| Crystal | Symmetry | Case | Theory | Result |
|---|---|---|---|---|
| hexagonal BN (boron nitride) | P-6m2 | 2D form, 3-layer slab | LDA | cleavage energy Ecl 0.16 J/m2 |
| rhombohedral Li2Eu2Te3 | R-3m | - | PBE | site magnetic moment (max.) 6.87 μ_B; volume magnetization μ0M 0.78 T; magnitude of the spin polarization at the Fermi level 100 %; energy change from FM to the most stable non-FM ordering 0.0 meV per magnetic atom |